Task: estimate the r2SCAN+U with the gap of HSE06, with independent particles result for spinel manganese ferrite in No. 227.
Answer: thin-film extinction coefficient (k) at λ = 248 nm 0.79 and 248 nm refractive index (RI) of the film 1.75

Task: estimate the r2SCAN result for SrMgCu2 in Pmmn.
Answer: volume per atom 22.9 Å³/atom

Task: estimate the r2SCAN result for Fe5Co4Ge in No. 12.
Answer: magnetic moment per atom 2.06 Bohr magnetons per atom

Task: estimate the r2SCAN+rVV10 result for amorphous Ta32Zr31Hf25Si12 oxide (remark: a learned potential made the glass; this method failed its lab check; its conductivities tend to be low).
Answer: AF thermal conductivity at 600 K 0.859 W/(m K)

Task: estimate the r2SCAN result for Sr2Pd4CuAs3 in No. 115.
Answer: shear modulus μ 29.3 GPa, E 79.8 GPa, Poisson's ratio σ 0.36, density 7.61 g/cc, bulk modulus (K) 96.3 GPa and universal anisotropy index (5G_V/GR + KV/KR − 6) 0.86

Q: What does r2SCAN give for BaTiP2 in C2/m?
A: The density is 4.09 g/cc, the energy above the convex hull of competing phases is 242 meV atom⁻¹, the energy of cohesion is 4.41 eV per atom and the density of states at the Fermi level is 0.09 per eV per atom.

Task: estimate the HSE06 result for Fe3NiP8 in No. 10.
Answer: largest magnitude of the magnetisation integrated over one Fe-centred atomic sphere 0.77 Bohr magnetons

Task: estimate the r2SCAN result for TiTaCu2Ge4 in No. 99.
Answer: electronic density of states N(EF) with SO coupling 0.18 per eV per atom